Calculated properties

r²SCAN gives Cu<sub>6</sub>Pd (space group R-3m) an interband ε2 (3 eV) of 7.1 and an interband ε2 (5 eV) of 5.2.
r2SCAN shifted to the HSE06 gap predicts that KNO (space group C2/m) has a calculated onset above band gap of 0.22 eV, an onset of direct absorption at 10 per μm of 4.62 eV, a direct absorption at 589 nm of 0.00 per μm and an efficiency of an ideal solar cell 0.5 μm thick by direct absorption of 0.0 %.
r²SCAN gives As<sub>2</sub>Sc<sub>3</sub> (space group Pnma) a superconducting temperature at other mu star (0.10) of 0.00 K and a superconducting temperature at other mu star (0.16) of 0.00 K.
HSE gives MoNi (space group P4/mmm) (fixed MoIr cell) (remark: doubtful: the cells may be in different spin or electronic states, so their differences needn't come from the stated change) a lowest optical phonon at the zone centre (negative if imaginary) of 144.4 cm⁻¹.
rVV10 gives CuFeSe<sub>2</sub> (copper iron selenide) (space group P-4m2) (remark: not the ground state) a lowest optical phonon at the zone centre (negative if imaginary) of 103.8 cm⁻¹.
r²SCAN predicts that Ba<sub>2</sub>GaSn<sub>2</sub> (space group Amm2) has a permittivity at 633 nm (ε1) of -1.7 and a permittivity at 633 nm (ε2) of 9.8.
r²SCAN predicts that NiSb on Si(001) has an interface energy of 0.73 J/m².
r2SCAN+U gives CuF<sub>6</sub>HgZn (space group C2/c) a mean Bader basin volume (Cu) of 9.0 Å³, a mean Bader basin volume (Hg) of 18.8 Å³, a mean Bader basin volume (Zn) of 8.5 Å³ and a mean Bader basin volume (F) of 13.9 Å³.
BEEF-vdW gives As<sub>3</sub>SSc<sub>4</sub> (space group Cmmm) a formation energy of -1.5 eV per atom.
r2SCAN-L gives SrPdMnGe2 (space group I-4m2) (remark: doubtful: it includes the strain energy of another functional's geometry) a formation energy of -0.6 eV per atom.
MGGAC predicts that a W<sub>Sc</sub> center (12-fold site) in In<sub>3</sub>PdSc<sub>4</sub> (space group P4/mmm) (6.25% W-doped) has a density of states within about 0.4 eV of the Fermi level of 0.712 states/eV per atom.
r2SCAN+rVV10 gives FeSe<sub>6</sub>Ta<sub>2</sub> (space group C2/m) a mean Bader basin volume (Fe) of 13.4 Å³, a mean Bader basin volume (Ta) of 13.2 Å³ and a mean Bader basin volume (Se) of 26.4 Å³.
r2SCAN+U gives O<sub>6</sub>PuRhSr<sub>2</sub> (space group P2<sub>1</sub>/c) an energy above hull of 10 meV/atom and a density of 7.54 g/cm³.
r2SCAN with HSE06 band edges predicts that Sr on SiGe(001) has an electron barrier of 0.60 eV and a hole barrier of 0.44 eV.
r²SCAN gives LaMnNiSi<sub>2</sub> (space group I-4m2) a nearest neighbours (Mn–Si) of 2.43 Å, a nearest neighbours (Ni–Si) of 2.43 Å and a nearest neighbours (La–Si) of 3.19 Å.
r2SCAN+rVV10 predicts that Mo(110) grown on Cu<sub>3</sub>NbSe<sub>4</sub>(100) has a shortest distance across of 2.54 Å and an interface dipole of -0.355 eV.
r²SCAN predicts that In<sub>5</sub>Pb<sub>3</sub> (space group P4/mmm) has a unscreened plasma energy of free electrons of 8.31 eV, a least unscreened plasma energy over polarisations of 7.84 eV, a lowest plasmon of 11.54 eV, a plasmonic quality −ε1/ε2 at 633 nm of 1.5, a sunlight absorbed by an opaque piece of 14 % and a daylight through a 10 nm film of 14 %.
r2SCAN+U shifted to the HSE06 gap gives TiBaKF₆ (space group C2/c) a refractive index at 589 nm (at 14° from c) of 1.44, a refractive index at 589 nm (at 14° from a) of 1.46 and a refractive index at 589 nm (along b) of 1.46.
r²SCAN predicts that AlB<sub>4</sub>Ti<sub>3</sub> (space group Pmmm) has an absorption of a small sphere in water (400 to 700 nm) of 13 μm²/μm³ and an absorption of a small sphere in water (700 to 1350 nm) of 5.3 μm²/μm³.
r2SCAN+SOC gives AuO<sub>2</sub>Rb<sub>5</sub>Se (space group P4/mmm) a r2SCAN gap with the coupling of 1.36 eV.
r²SCAN gives CuIn<sub>3</sub>Pd<sub>4</sub> (space group P4/mmm) a states at the Fermi level of 0.31 per eV per atom.
r2SCAN+U shifted to the HSE06 gap predicts that Y2CrVO8 (space group F222) has a calculated onset above band gap of 0.34 eV, an onset of direct absorption at 10 per μm of 4.63 eV, a direct absorption at 589 nm of 0.00 per μm and an efficiency of an ideal solar cell 0.5 μm thick by direct absorption of 5.5 %.
r²SCAN predicts that LaPd<sub>3</sub>Sc<sub>2</sub> (space group P4/mmm) has a plasma frequency of 4.88 eV, a rms Fermi velocity of 4.66 ×10⁵ m/s, a resistivity times mean free path of 10.5 ×10⁻¹⁶ Ω m², a lowest plasma frequency of 3.42 eV, a highest plasma frequency of 5.47 eV and a resistivity times mean free path along best axis of 8.89 ×10⁻¹⁶ Ω m².
CAM-B3LYP predicts that Cu2HgSiS4 (space group Pc) has a calculated band gap of 4.8 eV.
r2SCAN+U gives F<sub>9</sub>HgK<sub>3</sub>Ni<sub>2</sub> (space group P-3m1) a mean Bader basin volume (K) of 18.9 Å³, a mean Bader basin volume (Hg) of 17.1 Å³, a mean Bader basin volume (Ni) of 8.6 Å³ and a mean Bader basin volume (F) of 14.1 Å³.
r2SCAN+rVV10 predicts that Cd<sub>2</sub>Cl<sub>8</sub>InTl (space group C2/m) has a nearest neighbours (Cd–Cl) of 2.48 Å, a nearest neighbours (In–Cl) of 2.50 Å and a nearest neighbours (Tl–Cl) of 3.14 Å.
r²SCAN gives Ga<sub>2</sub>Nb<sub>2</sub>Ti<sub>3</sub> (space group R-3m) a plasma frequency of 2.84 eV, a rms Fermi velocity of 2.24 ×10⁵ m/s, a resistivity times mean free path of 15.0 ×10⁻¹⁶ Ω m², a lowest plasma frequency of 2.61 eV, a highest plasma frequency of 3.24 eV and a resistivity times mean free path along best axis of 11.9 ×10⁻¹⁶ Ω m².
r2SCAN+rVV10 predicts that Br<sub>6</sub>HgNa<sub>2</sub>Pb (space group R3) has a volume of 31 Å³ per atom.
HSE gives FeGe<sub>2</sub> (iron digermanide) (space group P4<sub>2</sub>/mnm) a calculated least direct gap of 0.87 eV.
HSE predicts that CaCoSi4O10 (space group Ccce) has a sizes of the largest moments within atomic spheres (Co) of 2.58 μB.
r²SCAN predicts that the 119Sn Mössbauer spectrum of BaSrSn (space group Pnma) has an isomer shift against CaSnO3 or SnO2 (Sn) of 1.84 mm/s, a quadrupole splitting (Sn) of 0.14 mm/s, a field gradient Vzz (Sn) of -1.52 ×10²¹ V/m² and a field gradient's asymmetry (Sn) of 0.90.
DD-RSH-CAM gives K on Ba's site in Ba3In2P4 (space group C2/c) (site 8f at 0.12 0.37 0.54) a transition level above valence band (0/-1) of 0.02 eV and a transition level below conduction band (0/-1) of 1.90 eV.